Computed values

With TM, we obtain for ScLaAl2Si2 (P-3m1) a volume of the unit cell (Z = 1) of 118.4 Å³.
Calculations on Ba2InBSe5 (Pmc2_1, No. 26) with DFT (PBE) yield a volume of the unit cell of 555.8 Å³ and a number of atoms in the cell of 18.
With r2SCAN+rVV10, we obtain for titanium chloride (Ti2Cl) (R-3m, No. 166) a volume of the unit cell (hexagonal axes) of 326.9 Å³, a number of formula units Z of 6 and a volume per atom of 18.16 Å³.
With DFT (PBEsol), we obtain for intermetallic PdAu2Zn2 (R-3m, No. 166) a volume of the unit cell (hexagonal axes) of 226.6 Å³, a number of formula units Z of 3 and a volume per atom of 15.11 Å³.
With DFT (PBEsol), we obtain for strontium lead titanium oxide (SrPbTi2O6) (P4mm, No. 99) a volume of the unit cell (Z = 1) of 120.9 Å³.
With r2SCAN meta-GGA, we obtain for LiNb4S8 (R3m) a volume of the unit cell (hexagonal axes) of 761.7 Å³ and a number of atoms in the cell of 39.
Calculations on sodium gold hydride (NaAuH3) (C2/m, No. 12) with r2SCAN meta-GGA yield a volume of the unit cell of 229.6 Å³ and a number of atoms in the cell of 20.
With DFT (PBEsol), we obtain for InSbO3 (R3m, No. 160) a volume of the unit cell (hexagonal axes, 15 atoms) of 235.5 Å³.